Simulation summary

## TlCl2Br (space group Cm), nanosheet, 1 monolayer
HSE06+D3 results
cleavage energy: 0.12 J/m^2

## K2CeBiS4 (space group P2/m)
r2SCAN+rVV10 results
Ce local moment: 1.00 μ_B

## Mg2YPd2 (space group I4/mmm)
HSE06 results
lowest q = 0 optical phonon frequency ν_opt (minus sign if imaginary): 90.26 1/cm

## V2AuGa (space group P4/mmm)
r²SCAN results
largest sphere-integrated spin magnetisation: 1.69 μ_B
energy difference E_non-AM − E_AM between the most stable non-altermagnetic and altermagnetic orders: -14 meV per magnetic atom

## BiHgTeI (space group P3m1)
HSE06 results
computed VBM–CBM gap: 1.58 eV

## Sb2STe2 (space group P2/m), sheet, 1 layer
HSE06+D3 results
cleavage energy: 0.24 J/m^2

## Ta5Nb5Ir2 (space group C2/m), iridium-193 Mössbauer spectra
r²SCAN results
Ir Mössbauer isomer shift with respect to iridium metal: 1.32 mm/s

## W2B (space group I4/mcm), under uniaxial strain of +3% in the [100] direction
WC results
density of states within about 0.2 eV of the Fermi energy: 0.597 states/eV per atom

## Cu2ZnPbS2Se2 (space group Fmm2)
PBEsol results
Debye temperature from elastic wave velocities: 229.9 K

## Zr3Ti3SiAs2 (space group P-62m)
r²SCAN results
real part ε_1 of the complex permittivity for 633 nm light: -7.4
imaginary part of the relative permittivity at 633 nm: 25

## LiLa2PuS5 (space group Cmc21)
r2SCAN shifted to the HSE06 gap results
a-axis refractive index at 589 nm: 2.90
index of refraction along b at a wavelength of 589 nm: 2.72
refractive index n_c at 589 nm: 2.61

## Sc4C3 (space group I-43d), Co dopant on a Sc site
r2SCAN with HSE06 band edges results
remark: further charges may be stable
ZPL (e⁻ capture at q = -1): 0.64 eV
lattice relaxation energy for electron capture by the -1 charge state: 0.16 eV
average phonon energy for electron capture in charge state -1: 48 meV
lower limit on the Huang–Rhys factor for electron capture by a center of charge -1: 3.3
classical barrier height E_b for radiationless electron capture at defect charge -1: 0.38 eV
emission peak energy for radiative electron capture in charge state -1: 0.49 eV

## cubic zirconium carbide (100)/tetragonal niobium phosphide (001) junction, coincidence cell 2
r2SCAN+rVV10 results
d_min (film–substrate): 2.26 Å

## CsRb2CuCl5 (space group I422)
r2SCAN+U+rVV10 results
volume magnetization μ_0M: 0.042 T

## TaNb2Ir3 (space group P4/mmm)
r²SCAN results
EFG asymmetry (Ta): 0.00
electric field gradient V_zz at Nb: -0.85 ×10²¹ V/m²
EFG asymmetry (Nb): 0.00

## Sn3SiS4Se4 (space group P2/m)
r2SCAN+D3(BJ) results
remark: doubtful
harmonic mean of the directional hole effective masses: 0.512 m0

## V2Fe (space group I4/mmm)
PBEsol results
B_0: 231 GPa

## AgCo(SO4)2 (space group C2/m)
r2SCAN+U results
electric field gradient V_zz at S: 0.31 ×10²¹ V/m²
EFG asymmetry (S): 0.62
magnitude of C_Q(S): 0.528 MHz
S NQR frequency ν_NQR (highest line): 0.280 MHz

## Mg2Au4Zn (space group C2/m)
r²SCAN results
real part ε_1 of the complex permittivity for 633 nm light: -19
imaginary part of the relative permittivity at 633 nm: 12

## RbVO2(SeO4)·3H2O (space group P21), (100) facet, terminated by H over O and O, from the bulk band edges
r²SCAN results
conduction band minimum below the vacuum level: 4.02 eV

## SrBi2S4 (space group R-3m), Sn dopant on a Bi site, 1-in-8 replacement
r2SCAN+rVV10 results
net spin magnetisation per cell: 1 μ_B
maximum spin magnetic moment on a single atom: 0.254 μ_B

## Cs2RbCuF6 (space group Fm-3m)
r2SCAN shifted to the HSE06 gap results
direct optical absorption onset E_onset at 10 μm⁻¹: 4.33 eV
α_direct at λ = 589 nm: 0.00 per μm
ideal solar cell efficiency η (thickness L = 0.5 μm, direct absorption): 0.0 %

## Cd4BeS5 (space group I-4), In dopant on a Cd site
r2SCAN with HSE06 band edges results
remark: further charges may be stable
number of unpaired electrons (q = +1): 0.00
number of unpaired electrons (q = 0): 1

## W3Pd/zirconia interface
r²SCAN results
remark: a learned potential made the glass
work function of the metal surface exposed by separating the interface: 4.37 eV
unrelaxed work of separation: 2.42 J/m^2